DFT (r2SCAN) gives InSn [Cmmm] a Re εr at 633 nm wavelength of -37 and an ε″(633 nm) of 31.